Q: What does r2SCAN meta-GGA give for Sc₄Tc₃In [Pmma, no. 51]?
A: The volume of the unit cell (16 atoms) is 294.9 Å³.

Q: What does r2SCAN meta-GGA give for MnNbF₆ [P1̄, no. 2]?
A: The unit cell volume is 118.1 Å³ and the number of atoms in the cell is 8.

Task: estimate the r2SCAN+rVV10 result for Tl₂BaTe₂ [R3̄m, no. 166].
Answer: conventional cell volume (hexagonal axes, Z = 3) 572.6 Å³ and volume per atom 38.17 Å³

Q: What does DFT (PBEsol) give for Ga3AlN2Sb2 [R3m]?
A: The volume of the unit cell (hexagonal axes) is 421.1 Å³ and the number of atoms in the cell is 24.

Q: What does HSE06 hybrid DFT give for LaLuTa₂O₈ [C2, no. 5]?
A: The volume of the unit cell (Z = 2) is 307.5 Å³.

Q: What does r2SCAN meta-GGA give for Nd3Si6N11 [P-421m]?
A: The volume of the conventional unit cell (Z = 2) is 502.0 Å³.

Q: What does DFT (PBEsol) give for Ta₂RuN₃ [P6̄, no. 174]?
A: The unit-cell volume is 66.38 Å³ and the number of atoms in the cell is 6.

Q: What does DFT-LDA give for CdSe (cadmium selenide) [P3₁21, no. 152]?
A: The volume of the conventional unit cell is 141.7 Å³ and the number of formula units Z is 3.